Computed values

| crystal | method | total magnetic moment per formula unit [μB] |
|---|---|---|
| A15 V3Pt | GGA-PBEsol | 0.00 |